According to MS0, Ba3SrO4 [Cmmm] has a calculated bandgap energy of 2.53 eV.